DFT results

r²SCAN predicts that TaRu (P2/m) has a magnetic moment of 0.00 μB/formula unit.

PW91 predicts that Fe4Co3 (R-3m) has a total magnetic moment of 14.88 μB per formula unit.